Computed values

Compound & Space group & Method & Remark & Result \\
\hline
monoclinic Rb4HClBr2 & P2/m & DFT-LDA & - & volume of the unit cell 261.9 Å³; number of atoms in the cell 8 \\
double perovskite Ba2CoReO6 & - & r2SCAN+U & - & volume of the unit cell (40 atoms) 530.4 Å³ \\
rhombohedral CaMgPCl & R3m & MACE-MPA-0+D3(BJ) (machine-learned potential) & - & volume of the unit cell (hexagonal axes, Z = 3) 269.6 Å³; volume per atom 22.47 Å³ \\
tetragonal ZrVFe4Sn2 & P4/mmm & DFT-LDA & - & volume of the unit cell (8 atoms) 106.9 Å³ \\
tetragonal Pu2SeS & P4/mmm & rMS-RPBEl & - & volume of the unit cell 93.23 Å³; number of atoms in the cell 4; volume per atom 23.31 Å³ \\
trigonal MgZn5O6 & P3m1 & GGA-PBEsol & - & volume of the unit cell 141.6 Å³; number of atoms in the cell 12; volume per atom 11.80 Å³ \\
hexagonal LaB2 & P6/mmm & r²SCAN & - & volume of the unit cell 41.36 Å³; number of atoms in the cell 3; volume per atom 13.79 Å³ \\
CsCl-type CsI & - & DFT-LDA & - & volume of the unit cell 84.92 Å³; number of atoms in the cell 2 \\
trigonal Cr2NbWN4 & P3m1 & PET-OMat-S (machine-learned potential) & - & volume of the unit cell 92.46 Å³; number of atoms in the cell 8; volume per atom 11.56 Å³ \\
Zr3TaPt4Pd8 & I4/mmm & GAM & - & volume of the unit cell (32 atoms) 530.1 Å³ \\
tetragonal Au3InBi2 & I4/mmm & optB88-vdW & - & volume of the unit cell 314.2 Å³; number of atoms in the cell 12 \\
triclinic Li9Al4 & P-1 & PET-OMAD-S (machine-learned potential) & - & volume of the unit cell (13 atoms) 211.8 Å³ \\
triclinic CsNiAs & P-1 & PET-OMat-S (machine-learned potential) & - & volume of the unit cell (6 atoms) 185.7 Å³ \\
tetragonal Pd3Bi & I4/mmm & GGA-PBEsol & - & volume of the unit cell 135.0 Å³; number of atoms in the cell 8; volume per atom 16.88 Å³ \\
rhombohedral CdSnO3 & R32 & MACE-MPA-0 (machine-learned potential) & - & volume of the unit cell (hexagonal axes) 401.1 Å³; number of atoms in the cell 30; volume per atom 13.37 Å³ \\
orthorhombic In2NCl & Pmn2_1 & SevenNet-l3i5+D3(BJ) (machine-learned potential) & doubtful: it relaxed to a cell whose proportions differ from the given one's by over 8% & volume of the unit cell (Z = 2) 190.9 Å³; volume per atom 23.86 Å³ \\